Computed values

Task: estimate the DFT-r2SCAN result for Hf4Re3Co [Im-3m].
Answer: net magnetic moment 0.00 μB per formula unit

Task: estimate the DFT-r2SCAN result for Co5Pd3 [P4/nmm].
Answer: net magnetic moment per f.u. 10.77 Bohr magnetons